Computed values

Crystal, Space group, Case, Method, Remark, Result
Co2Fe8Ga, "C2/m, No. 12", -, r²SCAN, -, G 88 GPa; E 225 GPa
AgBr3Cd, "P2_1/m, No. 11", -, r2SCAN+rVV10, -, formation enthalpy -0.77 eV atom⁻¹
Ca4O3, "R-3m, No. 166", under 4 GPa pressure, r²SCAN, -, a-axis length 3.406 Å; cell length c 33.85 Å; calculated density 3.050 g cm⁻³; average nearest-neighbor distance ⟨dNN⟩ 2.392 Å; mean first-shell distance ⟨R⟩ for the Ca site 2.394 Å
BaSSe2, "Cc, No. 9", -, r²SCAN, doubtful: it relaxed to a cell whose proportions differ from the given one's by over 8%, lowest optical-branch frequency at the BZ center (negative for an imaginary mode) 31.88 1/cm
Cu2GeO3, Cmc21, -, r2SCAN+U, -, calculated density 5.03 g cm⁻³; energy above the convex hull of competing phases 107 meV atom⁻¹
Nb5Te4, "I4/m, No. 87", -, r²SCAN, -, G 42 GPa; E 107 GPa
YRh4P2, P42/mnm, -, r²SCAN, -, L* 83; a* 1; color parameter b* 4; CIELAB chroma 4
Pb15TiO17, Pmm2, -, r2SCAN and r2SCAN+rVV10, -, refractive index for light polarized along the a axis 2.500; refractive index nb (E ∥ b) 2.518; refractive index nc (E ∥ c) 2.386
Au4BiGeSn2, "I4/mmm, No. 139", -, r²SCAN, -, Bi 6p projected DOS at the Fermi level (states/eV per Bi atom) 0.60
H6Mg2Sr, "P4/mmm, No. 123", under 4 GPa pressure, optB86b-vdW, without LO-TO splitting, ω_max(Γ) 1959 1/cm
N2O3Ti3, "Cm, No. 8", "substitutional aluminum on the titanium site (Al_{Ti}), Wyck. 2a, frac. coords. 0 0 0", HSE06, further charges may be stable, ε(−1/0) − Ev 0.65 eV; Ec − ε(−1/0) 2.32 eV
PbW2O8, P2/c, -, HSE06, -, net spin moment 0.00 μB/atom
GaLaNiRh, "R3m, No. 160", -, r²SCAN, -, interband ε2 at 3 eV 14; interband ε2 at 5 eV 5.1
melilite-type MnO7Si2Sr2, -, -, r2SCAN+U, -, electron effective mass in the ab plane 0.46 mₑ; electron effective mass along c 0.51 mₑ
Mg3O8Si2Zn, "Cm, No. 8", "uniaxially strained by +3% along [001], zero transverse strain", HSE06+BSE, -, binding energy of the lowest zero-momentum exciton 0.642 eV; refractive index n at 589 nm with electron-hole interaction 1.862
Hf3NbV8, "R3m, No. 160", -, r²SCAN, -, density of states at the Fermi energy including spin-orbit interaction 1.56 per eV per atom; SOC-corrected cohesive energy 5.11 eV atom⁻¹
δ-Ni2Si(100)/hexagonal CdS(11-20), -, -, r2SCAN+rVV10, -, shortest nearest-neighbour distance across the interface 2.20 Å; interface dipole potential 0.01 eV
Al2O15Ti7, "P-1, No. 2", -, r2SCAN+U, -, G 94.4 GPa; E 247 GPa; Poisson ratio 0.31; calculated density 4.13 g cm⁻³; bulk modulus 212 GPa; universal anisotropy index (5G_V/GR + KV/KR − 6) 0.36
AlMnSi2, "Cmcm, No. 63", -, r²SCAN, -, formation enthalpy -0.01 eV atom⁻¹
sinoite (N2OSi2), -, oxygen monovacancy paired with an oxygen monovacancy (V_{O}–V_{O}), HSE06, -, binding energy for Fermi level in the middle of the gap (positive means attraction) 0.13 eV; binding energy for Fermi level at the conduction band minimum (positive means attraction) -0.19 eV; binding energy for neutral defects (positive means attraction) 0.13 eV
PbSbO2F, P21/m, -, HSE06, -, calculated band gap Eg 3.85 eV
CaMg14Sn, Amm2, -, r²SCAN, -, density of states at the Fermi energy including spin-orbit interaction 0.42 per eV per atom
Ba2HfO6Tc, "Fm-3m, No. 225", -, r²SCAN, -, cell volume per atom 13.8 A^3/atom
Cd4MgSe5, "R3m, No. 160", -, HSE06 + spin-orbit coupling, -, intrinsic a-axis conductivity per unit relaxation time (σa/τ) at T = 900 K 0.00017 ×10¹⁸ per Ω m s; c-axis electrical conductivity per relaxation time σ/τ of the undoped material at 900 K 0.00013 ×10¹⁸ per Ω m s